Calculated properties

r2SCAN run on PrCr2Al20 (#227) finished: elastic modulus c11 = 163 GPa, elastic modulus c12 = 54.9 GPa, elastic modulus c44 = 60.4 GPa
r2SCAN run on Rb2Ta3S6 (#36) finished: mean Bader charge on rubidium atoms = 0.81 e, mean Bader charge on tantalum atoms = 1.74 e, mean Bader charge on sulfur atoms = -1.14 e